First-principles data

[r²SCAN] Pb2 S1 Se3 Zn2 (R3m, No. 160), at the lattice parameters of Hg2Zn2SSe3: lowest optical phonon frequency at Γ (imaginary shown as negative) = -51.50 cm-1
[GGA-PBEsol] ilmenite-type ZnSiO3, at p = 5 GPa: lowest optical phonon frequency at Γ (imaginary shown as negative) = 151.1 cm-1, direction-averaged optical dielectric constant = 3.814, direction-averaged n(0) = 1.953, birefringence n∥ − n⊥ relative to the optic axis = 0.023; vs measured: ZnSiO3 (amorphous) at ambient pressure: refractive index 1.65 (at 589 nm)
[GGA-PBEsol] Ag2 Au1 Pd1 Sn2 (P4/nmm, No. 129): lowest optical phonon frequency at Γ (imaginary shown as negative) = 30.59 cm-1
[r2SCAN+D3(BJ)] Pt1 S2 Se2 Sn1 (C2/m, No. 12), uniaxial [001] strain of +1.6%: lowest optical phonon frequency at Γ (imaginary shown as negative) = 87.29 cm-1
[HISS] B6 Mo2 W1 (R-3m, No. 166): lowest optical phonon frequency at Γ (imaginary shown as negative) = 121.6 cm-1
[GGA-PBEsol] Ba1 F6 V1 Zn1 (P312, No. 149): lowest optical phonon frequency at Γ (imaginary shown as negative) = 71.70 cm-1
[HSE] As3 Cd1 O6 Tl1 (R3, No. 146): lowest optical phonon frequency at Γ (imaginary shown as negative) = 38.69 cm-1
[HSE] Cu2O (Pn-3m), +1.5% shear strain between [110] and [001]: lowest optical phonon frequency at Γ (imaginary shown as negative) = 90.94 cm-1
[r²SCAN] Ga1 P1 S1 Se3 (P1, No. 1), at the lattice parameters of GaAsSSe3: lowest optical phonon frequency at Γ (imaginary shown as negative) = 56.97 cm-1
[MEAM (force field)] CrNi5 (P4/mmm): lowest optical phonon frequency at Γ (imaginary shown as negative) = 106.4 cm-1
[PET-OMat-S (machine-learned potential)] MnCo3 (Pm-3m): lowest optical phonon frequency at Γ (imaginary shown as negative) = 223.1 cm-1
[PET-OMat-S (machine-learned potential)] Ir1 Sc1 Si3 (I4mm, No. 107), at the lattice parameters of YIrSi3: lowest optical phonon frequency at Γ (imaginary shown as negative) = 77.52 cm-1